Calculated properties

| crystal | symmetry | theory | volume of the unit cell [Å³] | number of atoms in the cell | volume per atom [Å³] |
|---|---|---|---|---|---|
| InAl2P2Sb | Imm2, No. 44 | PBEsol | 295.0 | 12 | 24.59 |